DFT results

| Compound | Symmetry | Functional | V/N [Å^3/atom] |
|---|---|---|---|
| YMg5Pd6 | P2/m | DFT-r2SCAN | 16.8 |